{"formula": "CuGaGe₂P₄", "sg": "Pc", "xc": "DFT (r2SCAN)", "net spin moment [μB per atom]": 0.0}
{"formula": "ordered Hf₀.₇₅Ti₀.₂₅O₂", "sg": "I4̄2m", "xc": "PW91", "calculated bandgap energy [eV]": 3.4}
{"formula": "KHgBi", "sg": "P6₃/mmc", "case": "(0001) slab", "xc": "r2SCAN+rVV10", "surface energy σ [J m⁻²]": 0.3}
{"formula": "La₃RuIr₂Sn₃", "sg": "P6̄2m", "xc": "DFT (r2SCAN)", "net spin moment [μB per atom]": 0.0}